r2SCAN+SOC gives p-type carriers in InSe (I4/mmm, tetragonal) (remark: The undoped crystal's own electrons and holes change the coefficient by 10 μV/K or more up to 10²⁰ per cm³ at 300 K, up to 10²⁰ at 600 K and up to 10²⁰ at 900 K, and the second set's often at heavier doping and lower temperature too. Those values, of which some even have their sign reversed, hang on the overlap, and on giving electrons and holes the same relaxation time. r2SCAN can close a real gap. HSE06 gives these bands a gap of 0.13 eV) a Seebeck coefficient at 900 K and a carrier concentration of 1e+18 cm⁻³ of -26 uV/K, a Seebeck coefficient at 900 K and a carrier concentration of 1e+19 cm⁻³ of -22 uV/K, a Seebeck coefficient at 900 K and a carrier concentration of 1e+20 cm⁻³ of 26 uV/K and a Seebeck coefficient at 900 K and a carrier concentration of 1e+21 cm⁻³ of 102 uV/K.
r2SCAN+SOC gives p-type carriers in Be2Si2As3P (C2, monoclinic) a Seebeck coefficient at 900 K and a carrier concentration of 1e+18 cm⁻³ of 650 uV/K, a Seebeck coefficient at 900 K and a carrier concentration of 1e+19 cm⁻³ of 456 uV/K, a Seebeck coefficient at 900 K and a carrier concentration of 1e+20 cm⁻³ of 267 uV/K and a Seebeck coefficient at 900 K and a carrier concentration of 1e+21 cm⁻³ of 113 uV/K.
r2SCAN+SOC predicts that holes in ZnBeTe2 (Pmn21) has a Seebeck coefficient at 900 K and a carrier concentration of 1e+18 cm⁻³ of 602 uV/K, a Seebeck coefficient at 900 K and a carrier concentration of 1e+19 cm⁻³ of 406 uV/K, a Seebeck coefficient at 900 K and a carrier concentration of 1e+20 cm⁻³ of 220 uV/K and a Seebeck coefficient at 900 K and a carrier concentration of 1e+21 cm⁻³ of 77 uV/K.
HSE06+SOC gives n-type carriers in Ba2CdB6O12 (R-3, rhombohedral) a Seebeck coefficient at 900 K and a carrier concentration of 1e+18 cm⁻³ of -561 uV/K, a Seebeck coefficient at 900 K and a carrier concentration of 1e+19 cm⁻³ of -364 uV/K and a Seebeck coefficient at 900 K and a carrier concentration of 1e+20 cm⁻³ of -178 uV/K.
r2SCAN+SOC gives p-type carriers in Zn3Te2Se (Cc, monoclinic) a Seebeck coefficient at 900 K and a carrier concentration of 1e+18 cm⁻³ of 630 uV/K, a Seebeck coefficient at 900 K and a carrier concentration of 1e+19 cm⁻³ of 432 uV/K, a Seebeck coefficient at 900 K and a carrier concentration of 1e+20 cm⁻³ of 243 uV/K and a Seebeck coefficient at 900 K and a carrier concentration of 1e+21 cm⁻³ of 92 uV/K.
HSE06+SOC predicts that electrons in wulfenite (PbMoO4) (I41/a) has a Seebeck coefficient at 900 K and a carrier concentration of 1e+18 cm⁻³ of -747 uV/K, a Seebeck coefficient at 900 K and a carrier concentration of 1e+19 cm⁻³ of -549 uV/K, a Seebeck coefficient at 900 K and a carrier concentration of 1e+20 cm⁻³ of -350 uV/K and a Seebeck coefficient at 900 K and a carrier concentration of 1e+21 cm⁻³ of -152 uV/K.
HSE06+SOC predicts that holes in AlH3 (R-3c) has a Seebeck coefficient at 900 K and a carrier concentration of 1e+18 cm⁻³ of 888 uV/K, a Seebeck coefficient at 900 K and a carrier concentration of 1e+19 cm⁻³ of 690 uV/K, a Seebeck coefficient at 900 K and a carrier concentration of 1e+20 cm⁻³ of 491 uV/K and a Seebeck coefficient at 900 K and a carrier concentration of 1e+21 cm⁻³ of 291 uV/K.
r2SCAN+SOC gives n-type carriers in hilgardite-1A (Ca2B5O9Cl·H2O) (P1, triclinic) a Seebeck coefficient at 900 K and a carrier concentration of 1e+18 cm⁻³ of -571 uV/K, a Seebeck coefficient at 900 K and a carrier concentration of 1e+19 cm⁻³ of -374 uV/K, a Seebeck coefficient at 900 K and a carrier concentration of 1e+20 cm⁻³ of -187 uV/K and a Seebeck coefficient at 900 K and a carrier concentration of 1e+21 cm⁻³ of -56 uV/K.
HSE06+SOC gives p-type carriers in CaAgBi (P6_3/mmc, hexagonal) a Seebeck coefficient at 900 K and a carrier concentration of 1e+18 cm⁻³ of -67 uV/K, a Seebeck coefficient at 900 K and a carrier concentration of 1e+19 cm⁻³ of -66 uV/K, a Seebeck coefficient at 900 K and a carrier concentration of 1e+20 cm⁻³ of -46 uV/K and a Seebeck coefficient at 900 K and a carrier concentration of 1e+21 cm⁻³ of 41 uV/K.
HSE06+SOC predicts that holes in Mg3Se2S (Cc) has a Seebeck coefficient at 900 K and a carrier concentration of 1e+18 cm⁻³ of 771 uV/K, a Seebeck coefficient at 900 K and a carrier concentration of 1e+19 cm⁻³ of 572 uV/K, a Seebeck coefficient at 900 K and a carrier concentration of 1e+20 cm⁻³ of 375 uV/K and a Seebeck coefficient at 900 K and a carrier concentration of 1e+21 cm⁻³ of 183 uV/K.
HSE06+SOC predicts that n-type carriers in MgZnSe2 (Pmc2_1, orthorhombic) has a Seebeck coefficient at 900 K and a carrier concentration of 1e+18 cm⁻³ of -416 uV/K, a Seebeck coefficient at 900 K and a carrier concentration of 1e+19 cm⁻³ of -226 uV/K and a Seebeck coefficient at 900 K and a carrier concentration of 1e+20 cm⁻³ of -80 uV/K.
r2SCAN+SOC predicts that n-type carriers in ZnAlON (Pmc2_1, orthorhombic) has a Seebeck coefficient at 900 K and a carrier concentration of 1e+18 cm⁻³ of -474 uV/K, a Seebeck coefficient at 900 K and a carrier concentration of 1e+19 cm⁻³ of -280 uV/K and a Seebeck coefficient at 900 K and a carrier concentration of 1e+20 cm⁻³ of -112 uV/K.
r2SCAN+SOC gives holes in La3CuSnS7 (P63) a Seebeck coefficient at 900 K and a carrier concentration of 1e+18 cm⁻³ of 734 uV/K, a Seebeck coefficient at 900 K and a carrier concentration of 1e+19 cm⁻³ of 535 uV/K, a Seebeck coefficient at 900 K and a carrier concentration of 1e+20 cm⁻³ of 337 uV/K and a Seebeck coefficient at 900 K and a carrier concentration of 1e+21 cm⁻³ of 142 uV/K.
r2SCAN+SOC gives n-type carriers in MgZnS2 (R3m, rhombohedral) a Seebeck coefficient at 900 K and a carrier concentration of 1e+18 cm⁻³ of -450 uV/K, a Seebeck coefficient at 900 K and a carrier concentration of 1e+19 cm⁻³ of -257 uV/K and a Seebeck coefficient at 900 K and a carrier concentration of 1e+20 cm⁻³ of -98 uV/K.
r2SCAN+SOC predicts that n-type carriers in CaCuScTe2Se (Cmcm, orthorhombic) (remark: The undoped crystal's own electrons and holes change the coefficient by 10 μV/K or more up to 10¹⁸ per cm³ at 600 K and up to 10¹⁹ at 900 K, and the second set's often at heavier doping and lower temperature too. Those values, of which some even have their sign reversed, hang on the gap, and on giving electrons and holes the same relaxation time. r2SCAN usually makes a gap too narrow. HSE06 gives these bands a gap of 0.84 eV) has a Seebeck coefficient at 900 K and a carrier concentration of 1e+19 cm⁻³ of -243 uV/K, a Seebeck coefficient at 900 K and a carrier concentration of 1e+20 cm⁻³ of -229 uV/K and a Seebeck coefficient at 900 K and a carrier concentration of 1e+21 cm⁻³ of -89 uV/K.
r2SCAN+SOC gives p-type carriers in Ba2CuScO4 (P4/mmm, tetragonal) a Seebeck coefficient at 900 K and a carrier concentration of 1e+18 cm⁻³ of 868 uV/K, a Seebeck coefficient at 900 K and a carrier concentration of 1e+19 cm⁻³ of 670 uV/K, a Seebeck coefficient at 900 K and a carrier concentration of 1e+20 cm⁻³ of 472 uV/K and a Seebeck coefficient at 900 K and a carrier concentration of 1e+21 cm⁻³ of 273 uV/K.